Task: estimate the r2SCAN+rVV10 result for Cl₂TeTl₄ [I-42d, tetragonal].
Answer: field gradient Vzz (Tl) -13.6 ×10²¹ V/m², field gradient's asymmetry (Tl) 0.63, field gradient Vzz (Te) -2.69 ×10²¹ V/m², field gradient's asymmetry (Te) 0.00, field gradient Vzz (Cl) -1.03 ×10²¹ V/m² and field gradient's asymmetry (Cl) 0.92

Q: What does DFT-r2SCAN give for GaPd₄Sc₃ [P4/mmm, tetragonal]?
A: The field gradient Vzz (Pd) is 4.66 ×10²¹ V/m², the field gradient's asymmetry (Pd) is 0.73, the quadrupole coupling size (Pd) is 74.4 MHz, the highest NQR line (Pd) is 20.6 MHz, the field gradient Vzz (Ga) is 1.14 ×10²¹ V/m² and the field gradient's asymmetry (Ga) is 0.00.

Q: What does r2SCAN+rVV10 give for AgAs₂Rb₅ [P6₃/mmc, hexagonal]?
A: The field gradient Vzz (Ag) is -22.5 ×10²¹ V/m², the field gradient's asymmetry (Ag) is 0.00, the field gradient Vzz (As) is 5.83 ×10²¹ V/m², the field gradient's asymmetry (As) is 0.00, the quadrupole coupling size (As) is 43.8 MHz and the highest NQR line (As) is 21.9 MHz.

Task: estimate the DFT-r2SCAN result for AgS₃ScSn [Pnma, orthorhombic].
Answer: field gradient Vzz (Sn) -16.0 ×10²¹ V/m² and field gradient's asymmetry (Sn) 0.30

Task: estimate the r2SCAN+rVV10 result for GeK₂Te₄ [P2₁/c, monoclinic].
Answer: field gradient Vzz (Ge) -6.35 ×10²¹ V/m², field gradient's asymmetry (Ge) 0.64, quadrupole coupling size (Ge) 30.1 MHz and highest NQR line (Ge) 4.85 MHz

Task: estimate the DFT-r2SCAN result for CuF₈HgLi₂ [C2/m, monoclinic].
Answer: field gradient Vzz (Li) -0.076 ×10²¹ V/m², quadrupole coupling size (Li) 0.073 MHz, highest NQR line (Li) 0.040 MHz and field gradient's asymmetry (Cu) 0.04

Task: estimate the r2SCAN+U+rVV10 result for Fr3CoO3 [P21/m].
Answer: field gradient Vzz (Co) 11.0 ×10²¹ V/m², field gradient's asymmetry (Co) 0.43, quadrupole coupling size (Co) 112 MHz and highest NQR line (Co) 23.5 MHz

Q: What does r2SCAN+U+rVV10 give for Br₇SV₃ [Cm, monoclinic]?
A: The field gradient Vzz (S) is -1.09 ×10²¹ V/m², the field gradient's asymmetry (S) is 0.43, the quadrupole coupling size (S) is 1.83 MHz and the highest NQR line (S) is 0.941 MHz.